Calculated properties

Compound, Space group, Functional, Result
rhombohedral Ca₃Lu₄O₉, "R3, no. 146", r2SCAN, upper limit of the energy barrier to polarisation reversal 73.9 meV atom⁻¹; potential-well depth of the polar phase (upper limit) 18.5 meV atom⁻¹; upper bound on the theoretical polarization switching field 77.3 MV/cm; energy difference ΔE (non-polar reference minus polar structure) 73.9 meV atom⁻¹
NpO2(IO3), Pna21, r2SCAN, upper limit of the energy barrier to polarisation reversal 246 meV atom⁻¹; potential-well depth of the polar phase (upper limit) 140 meV atom⁻¹; upper bound on the theoretical polarization switching field 207 MV/cm; energy difference ΔE (non-polar reference minus polar structure) 140 meV atom⁻¹
rhombohedral ABBF, "R3, no. 146", r2SCAN+rVV10, upper limit of the energy barrier to polarisation reversal 533 meV atom⁻¹; energy difference ΔE (non-polar reference minus polar structure) 533 meV atom⁻¹